With GGA-PBEsol, we obtain for NbCo (space group P-6m2) a cell volume V of 27.77 Å³ and a number of atoms in the cell of 2.

Calculations on In$_{2}$Al$_{2}$PAs$_{3}$ (space group P3m1) with r²SCAN yield a cell volume V of 199.3 Å³, a number of formula units Z of 1 and a volume per atom of 24.91 Å³.

Calculations on ZnTiSb$_{2}$O$_{6}$ (space group P-1) with r²SCAN+rVV10 yield a cell volume V of 1078 Å³ and a number of atoms in the cell of 80.

Calculations on Ta$_{5}$NbN$_{3}$ (space group Cm) with r²SCAN yield a cell volume V (Z = 2) of 239.6 Å³.

Calculations on ordered Sn$_{0.4}$Ge$_{0.6}$Te (space group R-3m) with GGA-PBEsol yield a cell volume V (hexagonal axes, 30 atoms) of 833.3 Å³.

With r²SCAN, we obtain for Zr$_{3}$TiOs$_{3}$Si$_{2}$ (space group P-62m) a cell volume V of 149.4 Å³ and a number of atoms in the cell of 9.

With r²SCAN+rVV10, we obtain for K8Sb2Se (space group Immm) a cell volume V (Z = 2) of 828.5 Å³.

Calculations on L11 PtCu with HSE yield a cell volume V (hexagonal axes, Z = 3) of 82.28 Å³ and a volume per atom of 13.71 Å³.

With GGA-PBEsol, we obtain for TaTiMo$_{2}$ (space group Fm-3m) a cell volume V (Z = 4) of 253.3 Å³.

With DFT-LDA, we obtain for XeBr$_{2}$ (space group I4/mmm) a cell volume V (Z = 2) of 234.1 Å³.

With r²SCAN, we obtain for TiIn$_{4}$N$_{5}$ (space group I-4m2) a cell volume V (Z = 2) of 298.6 Å³.

Calculations on Zr2As (space group Pnma) with r²SCAN yield a cell volume V of 239.2 Å³ and a number of formula units Z of 4.